Simulation summary

non-SCC DFTB (tight binding) run on orthorhombic tridymite (silica) in C2221, orthorhombic finished: cell volume (Z = 8) = 333.7 Å³